DFT (PBEsol) gives orthorhombic ZnAlInO4 [#74] (remark: doubtful) a reciprocal of the direction-averaged inverse hole effective mass of 1.338 m_0.
hybrid DFT (HSE06) predicts that MgMnSn2O6 [R3] has a reciprocal of the direction-averaged inverse hole effective mass of 2.470 m_0 and a largest on-site spin moment of 4.386 Bohr magnetons.
r²SCAN+rVV10 predicts that rhombohedral BiSb3STe5 [#160] has a reciprocal of the direction-averaged inverse hole effective mass of 0.318 m_0.
DFT (r2SCAN) predicts that tetragonal Cs2PbCl4Br2 [#139] (remark: doubtful) has a reciprocal of the direction-averaged inverse hole effective mass of 1.449 m_0.
HLE16 predicts that SrYAgSeTe2 [Cmcm] has a reciprocal of the direction-averaged inverse hole effective mass of 0.523 m_0.
hybrid DFT (HSE06) gives chalcopyrite magnesium silicon arsenide a reciprocal of the direction-averaged inverse hole effective mass of 0.257 m_0.
r²SCAN+D3(BJ) gives trigonal ordered KSe0.25S0.75 [#156] a reciprocal of the direction-averaged inverse hole effective mass of 1.071 m_0, a frequency of the highest optical mode at Γ in the computed cell of 456.0 cm^-1 and a ΔH_mix relative to KS (P63/mmc) and KSe (P63/mmc) of 4.776 meV per atom.
rev-vdW-DF2 predicts that monoclinic ScClI2 [#12] has a reciprocal of the direction-averaged inverse hole effective mass of 0.808 m_0.